Simulation summary

Crystal & Space group & Case & Method & Remark & Result \\
\hline
Y4SbAs2Te & P2/m & - & r²SCAN+rVV10 & - & reflectance at 450 nm 35 %; reflectance at 550 nm 33 %; reflectance at 633 nm 32 %; reflectance at 650 nm 32 % \\
FeReMn$_2$B$_4$ & Pm & - & AM05 & doubtful: it includes the strain energy of another functional's geometry & enthalpy of mixing ΔH$_{mix}$ from the Pm end members Mn$_3$FeB$_4$ and Re$_3$FeB$_4$ 7.536 meV/atom \\
Bi$_2$Se & P$\bar{3}$m1 & - & r²SCAN+D4 & - & shear elastic modulus 18 GPa; elastic modulus 46 GPa \\
La9Ru4In5 & I4/mmm & dilute Mn solute & r2SCAN & it replaces In; with a chemical potential of -0.9 eV for the replaced atom & impurity solution energy relative to its pure element 0.57 eV \\